Computed values

compound; symmetry; system; functional; spin magnetic moment in the +2 charge state [μ_B]; spin magnetic moment in the 0 charge state [μ_B]; spin magnetic moment in the -2 charge state [μ_B]
β-Si3N4; #176; H(i)–Si(N) complex; HSE06; 0; 0; 0